First-principles data

compound & space group & system & theory & remark & result & experiment \\
\hline
B2CrV2 & P4/mbm, #127 & - & DFT (r2SCAN) & - & quadrupole coupling size (Cr) 5.17 MHz; highest NQR line (Cr) 2.59 MHz; field gradient Vzz (B) 0.18 ×10²¹ V/m²; field gradient's asymmetry (B) 0.69; quadrupole coupling size (B) 0.178 MHz; highest NQR line (B) 0.096 MHz & - \\
CCrMnSi2Y2 & Cm, #8 & - & DFT (r2SCAN) & - & elastic constant (C11) 206 GPa; elastic constant (C12) 51.6 GPa; elastic constant (C13) 40.1 GPa; elastic constant (C22) 191 GPa; elastic constant (C23) 84.3 GPa; elastic constant (C33) 194 GPa & - \\
Co2Sc2Ti3 & C2/m, #12 & - & DFT (r2SCAN) & - & states at the Fermi level per eV per atom of its element (Sc 3d) 0.83; states at the Fermi level per eV per atom of its element (Ti 3d) 0.86; states at the Fermi level per eV per atom of its element (Co 3d) 0.39 & - \\
O9Si3SrZr & P-6c2, #188 & n-type carriers & r2SCAN + spin-orbit coupling & - & Seebeck coefficient at 900 K (doping 1e+18 per cm³) -738 μV/K; Seebeck coefficient at 900 K (doping 1e+19 per cm³) -541 μV/K; Seebeck coefficient at 900 K (doping 1e+20 per cm³) -348 μV/K; Seebeck coefficient at 900 K (doping 1e+21 per cm³) -183 μV/K & - \\
FeCrO3 & R-3 & - & r2SCAN+U & - & magnetisation 0.47 T & - \\
As2CoNi & P-3m1, #164 & - & DFT (r2SCAN) & - & bulk modulus 152 GPa & - \\
B6HfTa4 & Cmmm, #65 & - & DFT (r2SCAN) & - & resistivity times mean free path along worst axis 23.0 ×10⁻¹⁶ Ω m² & - \\
ErMn12 & I-4m2 & - & DFT (r2SCAN) & - & elastic constant (C11) 177 GPa; elastic constant (C12) -1.3 GPa; elastic constant (C13) 30.7 GPa; elastic constant (C33) 135 GPa; elastic constant (C44) 66.9 GPa; elastic constant (C66) 43.0 GPa & - \\
mawsonite Cu6Fe2S8Sn & - & - & DFT (r2SCAN) & without LO-TO splitting & highest zone-center phonon frequency 374 cm-1 & - \\
Bi2FeO6Sc & R-3, #148 & - & LAK & - & net magnetic moment 0.50 μB/atom & - \\
F-43m CdSe(100)/F-43m ZnTe(100) interface, coincidence cell 2 & - & - & r2SCAN+rVV10 & - & work of separation 1.70 J/m²; shortest distance across 2.48 Å; interface dipole 0.10 eV & - \\
In2O6W & Pnnm, #58 & - & DFT (r2SCAN) & - & nearest neighbours (W–O) 1.88 Å; nearest neighbours (In–O) 2.09 Å & - \\
C2/c Bi2Ti4O11(20-1) on Fdd2 Sr3P4(010) & - & - & r2SCAN+rVV10 with HSE06 band edges & - & valence offset (film less substrate) -2.64 eV; conduction offset (film less substrate) -0.59 eV & - \\
AsKO6Se & P312, #149 & - & DFT (r2SCAN) & - & nearest neighbours (Se–O) 1.81 Å; nearest neighbours (As–O) 1.84 Å; nearest neighbours (K–O) 2.72 Å & - \\
Ga2PN & P4/mmm & -2.4% biaxial strain in the (001) plane & DFT (r2SCAN) & - & theoretical band gap 0.00 eV & - \\
CdPd2Pt & Cmmm, #65 & - & DFT (r2SCAN) & - & mean Bader basin volume (Pd) 15.6 Å³; mean Bader basin volume (Pt) 17.8 Å³; mean Bader basin volume (Cd) 14.4 Å³ & - \\
HfSe5 & Cmcm, #63 & nanosheet, 1L & BEEF-vdW & - & cleavage energy 0.18 J/m2 & - \\
Bi2GeZr5 & Pbam, #55 & - & DFT (r2SCAN) & - & absorption of a small sphere in water (400 to 700 nm) 15 μm²/μm³; absorption of a small sphere in water (700 to 1350 nm) 5.2 μm²/μm³ & - \\
YIr2Ga2 & I4/mmm & - & DFT (r2SCAN) & - & volume 17.7 Å³/atom & - \\
I6Li2O18Pt & P3, #143 & magnesium atom occupying a lithium lattice site (Mg(Li)), 1a site at x = 0, y = 0, z = 0, in equilibrium with the competing phases the host would decompose into & r2SCAN with HSE06 band edges & - & formation energy with Fermi level at valence band top (charge +1) -1.43 eV; formation energy with Fermi level at valence band top (charge 0) 0.88 eV; formation energy with Fermi level at valence band top (charge -1) 3.74 eV & - \\
Br4CeH2U & P-6m2, #187 & - & r2SCAN+rVV10 & - & hole mass (in the ab plane) 25 m_e & - \\
Ru2Si & Pnma, #62 & dilute boron atom occupying a silicon lattice site (B(Si)) & DFT (r2SCAN) & with a chemical potential of -1.32 eV for the replaced atom & heat of solution from its element 0.49 eV & - \\
AlIrMgRh & F-43m, #216 & (1 1 0)-oriented surface, d_slab = 4.3 Å & optB88-vdW & - & work function 4.67 eV & - \\
silver(II) fluoride & Immm, #71 & - & r2SCAN+rVV10 & - & energy above hull 49 meV/atom; cohesive energy 2.94 eV/atom; density 5.93 g/cm³ & AgF2 (Pbca): density = 5.942 g/cm³ (293 K) \\
MgVO3 & Cmcm & - & r2SCAN+U & - & net magnetic moment 0.00 μB/atom & - \\
B5AlP5As & P3m1 & +3% uniaxial strain along [11-20], other dimensions held & vdW-DF-cx & - & density of states within about 0.4 eV of the Fermi level 0.059 states/eV per atom & - \\
NH4ZrF5·H2O & P21/c & - & r2SCAN+rVV10 & - & distance to the next valence band 0.00 eV & - \\
LaMnO6Po & C2/c, #15 & - & r2SCAN+U & - & theoretical band gap 0.89 eV & - \\
AlV6W & Amm2, #38 & - & DFT (r2SCAN) & - & field gradient Vzz (W) -8.66 ×10²¹ V/m²; field gradient's asymmetry (W) 0.44; field gradient Vzz (Al) -0.64 ×10²¹ V/m²; field gradient's asymmetry (Al) 0.47; quadrupole coupling size (Al) 2.26 MHz; highest NQR line (Al) 0.652 MHz & - \\
Ag2GeHgS2Te2 & C2, #5 & - & r2SCAN+rVV10 & - & field gradient Vzz (Ag) -8.03 ×10²¹ V/m²; field gradient's asymmetry (Ag) 0.53 & - \\
C2LaTa & R-3m, #166 & - & hybrid DFT (HSE06) & - & volume 14.5 Å³/atom & - \\
Ca3Mg4Si4 & Immm & - & DFT (r2SCAN) & - & interband ε2 (0.5 eV) 2.3; interband ε2 (0.75 eV) 1.3; interband ε2 (1 eV) 2.1; interband ε2 (1.25 eV) 2.6; interband ε2 (1.5 eV) 5.5; interband ε2 (2 eV) 18 & - \\